Calculated properties

## TiRuAuPt (space group Pmmm, #47)
MACE-MPA-0 (machine-learned potential) results
volume: 15.4 Å³/atom

## Fe2Pt5 (space group C2/c, #15)
DFT (r2SCAN) results
volume: 14.7 Å³/atom